First-principles data

orthorhombic CaYIrGa in Amm2
functional: r2SCAN
number of 4p electrons per gallium atom in filled states: 2.6
normalized first moment of the occupied Ga 4p projected density of states about EF: -2.35 eV

ZrRhZnAl in F-43m
functional: r2SCAN
number of 4d electrons per zirconium atom in filled states: 3.4
normalized first moment of the occupied Zr 4d projected density of states about EF: -2.35 eV
number of 4d electrons per rhodium atom in filled states: 8.4
normalized first moment of the occupied Rh 4d projected density of states about EF: -2.71 eV
number of 3d electrons per zinc atom in filled states: 9.9
normalized first moment of the occupied Zn 3d projected density of states about EF: -7.69 eV

rhombohedral PdPtTe₃ in R3̄m
functional: r2SCAN+rVV10
number of 4d electrons per palladium atom in filled states: 9.2
normalized first moment of the occupied Pd 4d projected density of states about EF: -3.28 eV
number of 5d electrons per platinum atom in filled states: 8.8
normalized first moment of the occupied Pt 5d projected density of states about EF: -4.21 eV
number of 5s electrons per tellurium atom in filled states: 1.9
normalized first moment of the occupied Te 5s projected density of states about EF: -11.82 eV

cubic NdCu₄Au in F4̄3m
functional: r2SCAN
number of 5d electrons per neodymium atom in filled states: 2.8
normalized first moment of the occupied Nd 5d projected density of states about EF: -2.87 eV
number of 3d electrons per copper atom in filled states: 9.8
normalized first moment of the occupied Cu 3d projected density of states about EF: -2.98 eV
number of 5d electrons per gold atom in filled states: 9.6
normalized first moment of the occupied Au 5d projected density of states about EF: -4.72 eV

monoclinic NaTl₂WF₆ in C2/m
functional: r2SCAN+U
number of 2p electrons per fluorine atom in filled states: 5.6
centroid of the occupied F 2p PDOS (E_VBM = 0): -4.97 eV

orthorhombic La₃Pd₃Al₈ in Immm
functional: r2SCAN
number of 5d electrons per lanthanum atom in filled states: 2.2
normalized first moment of the occupied La 5d projected density of states about EF: -2.33 eV
number of 4f electrons per lanthanum atom in filled states: 0.2
normalized first moment of the occupied La 4f projected density of states about EF: -1.78 eV
number of 4d electrons per palladium atom in filled states: 9.3
normalized first moment of the occupied Pd 4d projected density of states about EF: -3.65 eV

Ti3BiN in Cmcm
functional: r2SCAN
number of 3d electrons per titanium atom in filled states: 2.8
normalized first moment of the occupied Ti 3d projected density of states about EF: -2.01 eV
number of 6s electrons per bismuth atom in filled states: 1.7
normalized first moment of the occupied Bi 6s projected density of states about EF: -12.05 eV
number of 6p electrons per bismuth atom in filled states: 3.7
normalized first moment of the occupied Bi 6p projected density of states about EF: -3.75 eV

triclinic Sr₂Cu(SeO₃)₃ in P1̄
functional: r2SCAN
number of 3d electrons per copper atom in filled states: 9.2
centroid of the occupied Cu 3d PDOS (E_VBM = 0): -1.99 eV
number of 4p electrons per selenium atom in filled states: 2.1
centroid of the occupied Se 4p PDOS (E_VBM = 0): -5.34 eV
number of 2p electrons per oxygen atom in filled states: 5.0
centroid of the occupied O 2p PDOS (E_VBM = 0): -3.18 eV

monoclinic Na₃Sc₂InS₆ in C2/m
functional: r2SCAN
number of 3d electrons per scandium atom in filled states: 1.5
number of 5s electrons per indium atom in filled states: 0.9
centroid of the occupied In 5s PDOS (E_VBM = 0): -5.93 eV
number of 5p electrons per indium atom in filled states: 1.6
number of 3p electrons per sulfur atom in filled states: 5.0
centroid of the occupied S 3p PDOS (E_VBM = 0): -1.75 eV

rhombohedral K₄LaCe₃S₈ in R3̄m
functional: r2SCAN+rVV10
number of 4f electrons per cerium atom in filled states: 1.2
centroid of the occupied Ce 4f PDOS (E_VBM = 0): -0.31 eV
number of 3p electrons per sulfur atom in filled states: 4.8
centroid of the occupied S 3p PDOS (E_VBM = 0): -3.02 eV

La3Ir4Ge4 in Immm
functional: r2SCAN
number of 4s electrons per germanium atom in filled states: 1.3
normalized first moment of the occupied Ge 4s projected density of states about EF: -9.29 eV
number of 4p electrons per germanium atom in filled states: 2.8
normalized first moment of the occupied Ge 4p projected density of states about EF: -3.55 eV

KAcPo2 in R-3m
functional: r2SCAN+rVV10
number of 3p electrons per potassium atom in filled states: 6.0
centroid of the occupied K 3p PDOS (E_VBM = 0): -13.62 eV
number of 6d electrons per actinium atom in filled states: 1.8
centroid of the occupied Ac 6d PDOS (E_VBM = 0): -2.04 eV
number of 5f electrons per actinium atom in filled states: 0.4
centroid of the occupied Ac 5f PDOS (E_VBM = 0): -1.68 eV